First-principles data

crystal; space group; system; method; remark; result
non-crystalline germanium-antimony-tellurium-selenium (5 at.% Ge, 17 at.% Sb, 23 at.% Te and 55 at.% Se); -; -; r2SCAN+rVV10; -; "density 5.075 g/cm³; Young's modulus 17.861 GPa; mean bond length 2.595 Å"
FeAu; R-3m; AFM, alternating (11-20) planes; DFT-PBEsol; -; "density 14.39 g/cm³; mean distance to the nearest neighbour 2.690 Å"
Y3AlC3; Pmma; -; r2SCAN+rVV10; -; "density 4.39 g/cm³; energy above competing phases -10 meV/atom; cohesive energy 6.23 eV/atom; states at Fermi level 0.29 per eV per atom"
Sn8Te7Se; R3m; -; DFT-r2SCAN; -; "density 6.16 g/cm³; energy above competing phases 9 meV/atom; cohesive energy 3.06 eV/atom"
amorphous Co77B18Ta5; -; -; DFT-r2SCAN; a learned potential made the glass; "density 9.171 g/cm³; mean coordination 12.3; mean bond length 2.437 Å; formation energy 0.0227 eV/atom"
Au4Si2TeSe5; Cm; -; DFT-r2SCAN; -; "density 7.062 g/cm³; mean distance to the nearest neighbour 2.383 Å; lattice constant a 8.627 Å; lattice constant b 12.36 Å; lattice constant c 6.848 Å; β of the conventional cell 118.3 °"
La3Cu3Bi4; I-43d; -; DFT-r2SCAN; -; "density 9.36 g/cm³; cohesive energy 4.02 eV/atom"
Mo4Pd7Pt; C2; -; DFT-r2SCAN; -; "density 12.30 g/cm³; mean distance to the nearest neighbour 2.726 Å; lattice constant a 9.147 Å; lattice constant b 8.234 Å; lattice constant c 4.811 Å; β of the conventional cell 99.31 °"
HgVO3; R-3c; -; DFT-r2SCAN; -; "density 9.09 g/cm³; energy above competing phases 239 meV/atom; cohesive energy 4.38 eV/atom; states at Fermi level 0.32 per eV per atom"
V5GaAl2; I4/mmm; -; DFT-r2SCAN; -; density 5.62 g/cm³
PtZrO4; Cmmm; -; DFT-r2SCAN; -; "density 8.14 g/cm³; energy above competing phases 65 meV/atom; cohesive energy 5.91 eV/atom"
CoNbTe2; P2_1/c; -; r2SCAN+rVV10; -; "density 7.39 g/cm³; energy above competing phases 76 meV/atom; cohesive energy 4.53 eV/atom; states at Fermi level 0.45 per eV per atom"